hexagonal AuAgLa$_{2}$Ge$_{2}$ (P$\bar{6}$m2) by r²SCAN -> number of electrons in occupied 5d states per Au atom 9.5, centroid of the occupied Au 5d PDOS (E$_{F}$ = 0) -5.38 eV, number of electrons in occupied 4s states per Ge atom 1.4, centroid of the occupied Ge 4s PDOS (E$_{F}$ = 0) -8.69 eV, number of electrons in occupied 4p states per Ge atom 3.3, centroid of the occupied Ge 4p PDOS (E$_{F}$ = 0) -2.36 eV
tetragonal GaPd$_{4}$Y$_{2}$Ge$_{3}$ (P$\bar{4}$m2) by r²SCAN -> C11 172 GPa, C12 83.8 GPa, C13 116 GPa, C33 171 GPa, C44 44.2 GPa, C66 29.7 GPa
monoclinic ZnCa$_{3}$Sr (Cm) by r²SCAN -> minimum calcium–zinc bond distance d$_{min}$ 3.05 angstrom, minimum strontium–zinc bond distance d$_{min}$ 3.29 angstrom
triclinic BaI$_{4}$ (P$\bar{1}$) by r2SCAN+rVV10 -> computed band gap E$_{g}$ 1.76 eV
ZnGeO$_{3}$ ilmenite, oxygen-site vacancy (VO), growth conditions giving the lowest defect formation energy by r2SCAN with HSE06 band edges (remark: further charges may be stable) -> defect formation energy at the valence band maximum (q = +2) -4.00 eV, defect formation energy at the valence band maximum (q = +1) -0.79 eV, defect formation energy at the valence band maximum (q = 0) 2.14 eV
tetragonal Al$_{5}$Mn$_{3}$ (P4/mmm) by r²SCAN -> site magnetic moment (max.) 3.05 μB, saturation magnetization 0.00 T, abs(P(E$_{F}$)) 0.00 %, ferromagnetic stabilization energy relative to the lowest competing magnetic order -19 meV per magnetic atom
rock-salt MgO, substitutional aluminum impurity at the magnesium site paired with a substitutional boron impurity at the magnesium site (AlMg–BMg) by HSE06 (remark: Al_Mg–B_Mg(-3) can rearrange into a lower defect; Al_Mg–B_Mg(-3) has rearranged away from the named sites; the host may rearrange around Al_Mg–B_Mg(-3); some electrons of Al_Mg–B_Mg(-3) may be the host's own; Al_Mg–B_Mg can rearrange into a lower defect; some electrons of B_Mg(-2) may be the host's own) -> complex binding energy (n-type limit, E$_{F}$ = E$_{c}$, energy released on pairing) 1.91 eV
triclinic VZr$_{15}$O$_{32}$ (P1) by r2SCAN+U -> computed band gap E$_{g}$ 1.68 eV
Y8PtTe4S3 (R-3m) by r2SCAN+rVV10 -> number of electrons in occupied 5p states per Te atom 4.6, centroid of the occupied Te 5p PDOS (E$_{F}$ = 0) -4.05 eV, number of electrons in occupied 3p states per S atom 4.6, centroid of the occupied S 3p PDOS (E$_{F}$ = 0) -5.37 eV
monoclinic sodium hexafluoroscandate, fluorine self-interstitial (F_i), at the chemical potential limit most favorable to the defect by r2SCAN with HSE06 band edges -> defect formation energy at the valence band maximum (q = +1) 0.38 eV, defect formation energy at the valence band maximum (q = 0) 1.55 eV, defect formation energy at the valence band maximum (q = -1) 4.12 eV
orthorhombic W$_{8}$AlY$_{7}$O$_{32}$ (Fmm2) by r2SCAN+U (remark: the magnetic order is undecided) -> site magnetic moment (max.) 0.44 μB, saturation magnetization 0.16 T, ferromagnetic stabilization energy relative to the lowest competing magnetic order 0.0 meV per magnetic atom
Y2NiIn2Sn4 (Cmmm) by r2SCAN+rVV10 -> surface energy γ of the lowest-energy face in its most stable termination 0.79 J m-2
orthorhombic NiMgPI (Pmm2) by PBEsol -> mean atomic volume 23.7 Å^3/atom
orthorhombic Sc$_{5}$Ge$_{2}$Se$_{2}$ (Cmce) by r²SCAN -> electric field gradient (EFG) V$_{zz}$ at germanium nuclei 7.06 ×10²¹ V/m², asymmetry parameter of the electric field gradient at Ge 0.06, modulus of the germanium nuclear quadrupole coupling e²Qq/h 33.5 MHz, maximum germanium nuclear quadrupole resonance (NQR) frequency 5.58 MHz, electric field gradient (EFG) V$_{zz}$ at selenium nuclei 1.94 ×10²¹ V/m², asymmetry parameter of the electric field gradient at Se 0.12
monoclinic ZrNa$_{2}$Se$_{3}$ (C2/m), hole transport by HSE06 + spin-orbit coupling -> absolute Seebeck coefficient S(T = 900 K) at doping level N = 1e+18 cm⁻³ 661 uV/K, absolute Seebeck coefficient S(T = 900 K) at doping level N = 1e+19 cm⁻³ 464 uV/K, absolute Seebeck coefficient S(T = 900 K) at doping level N = 1e+20 cm⁻³ 274 uV/K, absolute Seebeck coefficient S(T = 900 K) at doping level N = 1e+21 cm⁻³ 126 uV/K
RhSn2 (Fm-3m) by r2SCAN+rVV10 -> ΔE$_{f}$ -0.43 eV/atom
tetragonal ordered MgSn$_{0.5}$Ge$_{0.5}$P$_{2}$ (I$\bar{4}$), substitutional antimony impurity at the germanium site (SbGe) by r2SCAN with HSE06 band edges -> 0–0 transition energy for hole capture starting from charge state 0 1.63 eV, d$_{FC}$ (hole capture, initial charge state 0) 0.24 eV, average phonon energy ⟨ħω⟩ for hole trapping at a defect of charge 0 34 meV, S (Huang–Rhys, lower bound) for h⁺ capture at q = 0 6.9, classical barrier ΔE$_{b}$ for non-radiative hole capture in the 0 charge state 2.03 eV, vertical emission energy for radiative hole capture by the 0 state 1.39 eV
tetragonal SnPdRhLaAs (P4/nmm) by r²SCAN -> shear modulus μ 32.9 GPa, modulus of elasticity 90.2 GPa, Poisson coefficient 0.37, mass per unit volume 8.63 g/cc, bulk modulus −V(∂P/∂V) 115 GPa
orthorhombic TiZrSi (Pma2), superlattice, 2/2 stacking by r²SCAN -> mean atomic volume 17.8 Å^3/atom
monoclinic IrPdSr$_{3}$O$_{6}$ (C2/c) by r²SCAN -> distance to the convex hull 7 meV/atom, cohesion energy 5.15 eV/atom, mass per unit volume 6.99 g/cc, E$_{form}$ (SOC) -2.099 eV/atom
monoclinic Pd$_{2}$MnZn$_{2}$O$_{8}$ (C2/m) by r2SCAN shifted to the HSE06 gap -> energy at which direct absorption first reaches 1 per micrometre 2.81 eV, computed blueshift of the absorption onset from the bandgap 0.19 eV, energy at which direct absorption first reaches 10 per micrometre 3.21 eV, α$_{direct}$ at λ = 589 nm 0.00 per μm, η$_{max}$ of an ideal 0.5 μm thick solar cell (direct transitions only) 6.4 %
tetragonal Zn$_{4}$Ni$_{5}$Ti (P4/mmm) by r²SCAN -> shear modulus μ 60.0 GPa, modulus of elasticity 161 GPa, Poisson coefficient 0.34, mass per unit volume 8.42 g/cc, bulk modulus −V(∂P/∂V) 169 GPa, elastic anisotropy (universal index) 3.7
orthorhombic BiN$_{2}$F$_{5}$ (Immm), +3.6% [010]/[100] shear strain by evGW0@r2SCAN -> computed band gap E$_{g}$ 6.99 eV
triclinic CuGeF$_{6}$(10$\bar{1}$) slab (P$\bar{1}$), top layer F, then 2 F by r²SCAN -> surface formation energy 0.36 J m-2
monoclinic Ir$_{7}$ScCa$_{2}$P$_{3}$ (Cm) by r²SCAN -> computed band gap E$_{g}$ 0.00 eV
rhombohedral Cu$_{2}$Mg$_{2}$CaGe$_{2}$ (R$\bar{3}$m) by r²SCAN -> Bader volume averaged over Ca sites 14.5 Å³, Bader volume averaged over Mg sites 6.5 Å³, Bader volume averaged over Cu sites 20.0 Å³, Bader volume averaged over Ge sites 31.0 Å³
tetragonal Cu$_{2}$GdNaF$_{8}$ (I422) by r2SCAN+U -> net spin moment 0.42 μB/atom
rhombohedral Ir$_{2}$La$_{4}$Br (R$\bar{3}$m) by r2SCAN+rVV10 -> electric field gradient (EFG) V$_{zz}$ at bromine nuclei 1.17 ×10²¹ V/m², asymmetry parameter of the electric field gradient at Br 0.00, modulus of the bromine nuclear quadrupole coupling e²Qq/h 8.72 MHz, maximum bromine nuclear quadrupole resonance (NQR) frequency 4.36 MHz
hexagonal PdBaO$_{3}$ (P6$_{3}$22) by r2SCAN+D3(BJ) -> harmonic mean of the directional hole effective masses 2.194 m0
monoclinic GaMn$_{2}$N (C2/m) by r²SCAN -> Bader volume averaged over Mn sites 10.4 Å³, Bader volume averaged over Ga sites 17.2 Å³, Bader volume averaged over N sites 9.9 Å³
trigonal Co$_{3}$MnGe$_{2}$ (P$\bar{3}$m1) by r²SCAN -> shear modulus μ 66 GPa
hexagonal Ta$_{4}$ZrS$_{8}$ (P6$_{3}$/mmc) by r²SCAN -> zirconium 4d density of states at the Fermi energy per eV per zirconium atom 0.70, tantalum 5d density of states at the Fermi energy per eV per tantalum atom 0.058, sulfur 3p density of states at the Fermi energy per eV per sulfur atom 0.010